{"formula": "tetragonal ordered Cs₀.₈K₀.₂I", "sg": "#139", "xc": "r²SCAN+rVV10", "energy of formation [eV/atom]": -1.7}
{"formula": "(010)-oriented orthorhombic Ta₂Rh₃ surface", "sg": "#43", "case": "6.6 Å thick film", "xc": "HSE12s", "remark": "doubtful: it includes the strain energy of another functional's geometry", "surface energy [J/m2]": 2.9}
{"formula": "tetragonal Ba₃Fe₂O₇", "sg": "#139", "xc": "r²SCAN+U", "mean Bader basin volume (Ba) [Å³]": 21.8, "mean Bader basin volume (Fe) [Å³]": 7.1, "mean Bader basin volume (O) [Å³]": 12.5}
{"formula": "CsNO3", "sg": "R3m", "xc": "HSE06 hybrid DFT", "calculated least direct gap [eV]": 5.27}
{"formula": "rhombohedral Ga₃O₃(AsO₄)", "sg": "#160", "xc": "r2SCAN meta-GGA", "gap slope with pressure [meV/GPa]": 51.6, "calculated gap slope with log volume [eV]": -8.23, "calculated least direct gap slope with log volume [eV]": -7.59, "hydrostatic bulk modulus [GPa]": 160}
{"formula": "(100)-oriented tetragonal VMn₂Al₅ surface", "sg": "#139", "case": "3.8 Å thick film", "xc": "GGA-PBEsol", "remark": "doubtful", "density of states within about 0.2 eV of the Fermi level [states/eV per atom]": 0.794, "spin polarisation near the Fermi level [%]": 18.92, "largest spin moment on one atom [μB]": 2.830}
{"formula": "BaLaAgS3", "sg": "Cmcm", "case": "(130) surface, ending in Ag over BaS", "xc": "r²SCAN+rVV10", "outer atoms move out from slab middle (Ag) [Å]": -0.33}
{"formula": "monoclinic NiV₃(PO₄)₄", "sg": "#6", "xc": "r²SCAN+U", "effective density of valence states at 300 K [per cm³]": 1.8e+20, "distance to the next valence band of its spin [eV]": 0.13, "distance to the valence top of the other spin [eV]": 1.62}
{"formula": "hexagonal Ti₂Fe₃P", "sg": "#194", "case": "double counting: fixed, bands: pbesol, kelvin: 600", "xc": "PBEsol+DMFT at 600 K with a fixed double counting", "magnetic ions' share of the states at the poorer edge of the gap by DMFT, taken as 0 if there is no gap or a wide band sets it [%]": 0.00}
{"formula": "orthorhombic NdCrMnB₆", "sg": "#44", "xc": "r2SCAN meta-GGA", "density [g/cm³]": 6.18, "states at Fermi level [per eV per atom]": 0.226}
{"formula": "KNa2H3", "sg": "Immm", "xc": "r2SCAN meta-GGA", "lattice constant a [Å]": 3.688, "lattice constant b [Å]": 4.700, "lattice constant c [Å]": 11.91, "density [g/cm³]": 1.417, "mean distance to the nearest neighbour [Å]": 2.383, "mean distance from K to its 8 nearest neighbours [Å]": 2.977}
{"formula": "triclinic Ba₁₃Bi₁₁O₃₆", "sg": "#2", "xc": "r2SCAN meta-GGA", "electrons per atom (filled shells, O 2p)": 5.1, "band centre from the Fermi level (filled shells, O 2p) [eV]": -2.69}
{"formula": "orthorhombic RbLiCdSeS", "sg": "#20", "xc": "PET-OMAD-S (machine-learned potential)", "bulk modulus [GPa]": 24}
{"formula": "(101)-oriented tetragonal Ti₃WNi₂ surface", "sg": "#123", "case": "11.7 Å thick film", "xc": "EAM (force field)", "surface energy [J/m2]": 1.9}
{"formula": "monoclinic Rb₃ThPu₂S₆", "sg": "#12", "xc": "r²SCAN+rVV10", "states at the Fermi level per eV per atom of its element (Th 6d)": 0.41, "states at the Fermi level per eV per atom of its element (Th 5f)": 0.13, "states at the Fermi level per eV per atom of its element (Pu 6d)": 0.23, "states at the Fermi level per eV per atom of its element (Pu 5f)": 3.12, "states at the Fermi level per eV per atom of its element (S 3p)": 0.036}
{"formula": "La3CuZrS7", "sg": "P63", "case": "-1.2% biaxial strain in the (10-10) plane", "xc": "HSE06 hybrid DFT", "lattice constant c [Å]": 6.590, "density [g/cm³]": 4.651, "mean distance to the nearest neighbour [Å]": 2.461, "shortest distance from Zr to its first shell of neighbours [Å]": 2.391, "longest distance from Zr to its first shell of neighbours [Å]": 2.445, "strain normal to the (10-10) plane [%]": 1.216}
{"formula": "orthorhombic GdOsB₂", "sg": "#62", "xc": "r2SCAN meta-GGA", "elastic constant (C44) [GPa]": 161, "elastic constant (C55) [GPa]": 137, "elastic constant (C66) [GPa]": 111}
{"formula": "NASICON-type Ti₄Sn(PO₄)₆", "xc": "r²SCAN + SOC", "valence spin splitting [meV]": 0.00, "valence spin splitting coefficient α [eV Å]": 0.00, "conduction spin splitting [meV]": 0.00, "conduction spin splitting coefficient α [eV Å]": 0.00}
{"formula": "cubic K₂ZrTeO₆", "sg": "#225", "xc": "r2SCAN meta-GGA", "shear modulus [GPa]": 115, "Young's modulus [GPa]": 281, "Poisson ratio": 0.22, "density [g/cm³]": 5.02, "hydrostatic bulk modulus [GPa]": 169, "universal anisotropy index": 0.25}
{"formula": "cubic V₃IrN", "sg": "#221", "xc": "r²SCAN-L", "density of states within about 0.2 eV of the Fermi level [states/eV per atom]": 0.786}
{"formula": "tetragonal CoMnTe₂", "sg": "#115", "xc": "HSE06 hybrid DFT", "calculated band gap [eV]": 0.3}
{"formula": "amorphous Zr57Al32Nb11 oxide", "xc": "r²SCAN+rVV10", "remark": "a learned potential made the glass", "Cahill-Pohl minimum thermal conductivity at 300 K [W/(m K)]": 1.2, "Cahill-Pohl minimum thermal conductivity at high temperature [W/(m K)]": 1.4, "longitudinal speed of sound [km/s]": 6.28, "transverse speed of sound [km/s]": 3.33}
{"formula": "monoclinic NiCu₃", "sg": "#12", "xc": "r2SCAN meta-GGA", "width of hyperbolic range [eV]": 0.00, "mean interband ε2 from 800 to 2500 nm": 31}
{"formula": "orthorhombic NiPdSi₂", "sg": "#26", "xc": "r2SCAN meta-GGA", "plasma frequency [eV]": 5.11, "rms Fermi velocity [×10⁵ m/s]": 7.33, "resistivity times mean free path [×10⁻¹⁶ Ω m²]": 14.2, "lowest plasma frequency [eV]": 4.35, "highest plasma frequency [eV]": 5.82, "resistivity times mean free path along best axis [×10⁻¹⁶ Ω m²]": 10.8}
{"formula": "monoclinic C₁₆H₁₃BrO₂", "sg": "#4", "xc": "r²SCAN+rVV10", "distance to the next valence band [eV]": 0.00}
{"formula": "monoclinic ordered Mg₀.₂₅Zn₀.₇₅S₀.₅Te₀.₅", "sg": "#5", "case": "-0.8% axial strain in the [100] direction", "xc": "PET-OMat-S (machine-learned potential)", "lowest optical phonon at the zone centre (negative if imaginary) [cm⁻¹]": 65.65}
{"formula": "rhombohedral Y₂NiRh₃", "sg": "#166", "xc": "r2SCAN meta-GGA", "mean Bader charge (Y) [e]": 1.62, "mean Bader charge (Ni) [e]": -0.36, "mean Bader charge (Rh) [e]": -0.96}
{"formula": "Mg3As2", "sg": "R-3c", "experiment": "Mg3As2 (cubic, Ia-3): band gap = 2.6 eV", "xc": "HSE06 hybrid DFT", "calculated least direct gap [eV]": 1.52, "calculated band gap with spin-orbit coupling [eV]": 1.49}
{"formula": "monoclinic La₆Sb₂AsTe₃", "sg": "#12", "xc": "DFT-LDA", "remark": "doubtful: it includes the strain energy of another functional's geometry", "energy of formation [eV/atom]": -1.5}
{"formula": "monoclinic Ag₄MnGe₂S₇", "sg": "#9", "xc": "r²SCAN shifted to the HSE06 gap", "calculated onset above band gap [eV]": 0.09, "onset of direct absorption at 10 per μm [eV]": 2.87, "direct absorption at 589 nm [per μm]": 0.00, "efficiency of an ideal solar cell 0.5 μm thick by direct absorption [%]": 17.0}
{"formula": "triclinic MnSeSN₃Cl₂", "sg": "#2", "xc": "r²SCANh", "net moment [μB/atom]": 0.2}
{"formula": "Zr3TiRh2", "sg": "P4mm", "xc": "r2SCAN meta-GGA", "remark": "metallic, and in good metals electrons carry most of the heat", "bulk over shear modulus": 2.65, "longitudinal sound speed [km/s]": 5.26, "transverse sound speed [km/s]": 2.63, "mean sound speed [km/s]": 2.96, "Debye temperature [K]": 334, "minimum lattice thermal conductivity [W/(m K)]": 0.84}